Simulation summary

crystal & method & remark & result \\
\hline
P6222 NbGe2(10-11) on P63mc AlN(11-20) & r2SCAN+rVV10 & this method failed a lab check: work of separation & work of separation per unit area 1.81 J m⁻² \\
tetragonal ZnSnP₂(110) on a cubic CdS(110) substrate & r2SCAN+rVV10 & - & work of separation per unit interface area 1.42 J m⁻²; shortest cross-interface distance d_min 2.37 Å; interface dipole Δ -0.01 eV \\
monoclinic XeF₄(111̄) on a cubic BaSnO₃(100) substrate, coincidence cell 2 & r2SCAN+rVV10 & - & work of separation per unit area 0.838 J m⁻²; shortest film–substrate distance 1.98 Å; interface dipole Δ 0.580 eV \\
Fm-3m NaH(100) on R-3m LiCoO2(0001) & r2SCAN+rVV10 & - & work of separation per unit area 0.655 J m⁻²; shortest film–substrate distance 1.82 Å; interface dipole Δ 1.91 eV \\
tetragonal AlGaAs₂(100) [zincblende (110)] on a tetragonal AlInP₂(112) [zincblende (110)] substrate, coincidence cell 3 & r2SCAN+rVV10 & - & work of separation per unit interface area 2.03 J m⁻²; shortest cross-interface distance d_min 2.36 Å; interface dipole Δ 0.02 eV \\
hexagonal Ho(101̄0) on a rock-salt HoS(100) substrate & r2SCAN+rVV10 & - & work of separation per unit area 1.42 J m⁻²; shortest film–substrate distance 2.67 Å; work function of the film minus that of the substrate 1.10 eV \\
C2/m NbTe2(20-1) on P4/mmm MnPt(110) & r2SCAN+rVV10 & - & work of separation per unit area 1.51 J m⁻²; shortest film–substrate distance 2.68 Å; work function of the film minus that of the substrate 0.43 eV \\
cubic PtP₂(100) on a tetragonal SnF₄(001) substrate & r2SCAN+rVV10 & - & work of separation per unit area 0.48 J m⁻²; shortest film–substrate distance 2.40 Å; interface dipole Δ -1.60 eV \\
hexagonal NbN(101̄0) on an InSe(0001) [P6̄m2] substrate & r2SCAN+rVV10 & this method failed a lab check: work of separation & work of separation per unit area 0.31 J m⁻² \\
Ni(001) on CaWO4(001) (scheelite structure) & r2SCAN+rVV10 & this method failed a lab check: a work of adhesion's change between two substrates & interface separation energy 1.21 J m⁻²; work of adhesion (limited to the metal's work of cohesion) 1.21 J m⁻²; contact angle 126 degrees \\
rhombohedral Bi₂Se₃(0001) on a trigonal Te(101̄0) substrate & r2SCAN+rVV10 & - & work of separation per unit area 0.230 J m⁻²; shortest film–substrate distance 3.36 Å \\
spinel Mg₂GeO₄(110) on a cubic Li₂Te(110) substrate & r2SCAN+rVV10 & - & work of separation per unit area 1.41 J m⁻²; shortest film–substrate distance 1.86 Å; interface dipole Δ -0.679 eV \\